Ba2SbVN4 (P4mm) by rev-vdW-DF2 → conventional cell volume (8 atoms) 139.5 Å³, volume per atom 17.44 Å³
orthorhombic boron orthophosphate (BPO₄) (C222₁) by PBE0 → conventional cell volume (24 atoms) 252.0 Å³
cubic Laves phase ZrCo₂ by r²SCAN+D4 → conventional cell volume 332.9 Å³, number of formula units Z 8
monoclinic ordered Ba₀.₂₅Sr₀.₇₅CaSn (Pm) by r2SCAN meta-GGA → conventional cell volume (12 atoms) 429.8 Å³